GaMn3Hf2 (space group No. 194) by r²SCAN → magnetic moment 0.00 μB per formula unit
NiPt2Co (space group No. 166) by PBEsol (remark: another spin order may be lower) → net moment 3.14 μB/formula unit
RuCa4Ba3 (space group No. 12) by r²SCAN → total spin moment 0.00 μB per formula unit
InLaSb2 (space group No. 63) by r²SCAN → net magnetic moment 0.00 μB per formula unit
AlPd6Mo (space group No. 123) by PBEsol (remark: other calculations of this phase find no net moment) → magnetic moment 0.63 μB per formula unit
BaLaInTe3 (space group Imm2) by HSE06 → net magnetic moment 0.00 μB per formula unit
SrPdFeAl5 (space group Imm2) by LDA → magnetic moment per formula unit 0.56 μB
Li2O (space group P-31m) by r²SCAN → total magnetic moment 0.00 μB/formula unit
AlIn2AgSb2Te2 (space group No. 115) by r2SCAN+rVV10 → total magnetic moment per formula unit 0.00 μB
CoMgCuO4 (space group No. 74) by r2SCAN+U → total spin moment per formula unit 0.00 μB
BiYO3 (space group No. 129) by r2SCAN+rVV10 → total spin moment 0.00 μB per formula unit
Al3Co4Ti2 (space group No. 164) by r2SCAN-L → magnetic moment 3.59 μB per formula unit
BeHf (space group No. 63) by r²SCAN (remark: the magnetic order is undecided) → magnetic moment per formula unit 0.3 μB
InPt2Pu2 (space group No. 127) by PBEsol+SOC (remark: not the ground state) → net magnetic moment 9.16 μB per formula unit
Ni5La12Ca3N15 (space group No. 3) by r²SCAN (remark: the magnetic order is undecided) → total spin moment 3.30 μB per formula unit
C15 Laves phase Ir2Ce by rev-vdW-DF2 → magnetic moment 0.00 μB per formula unit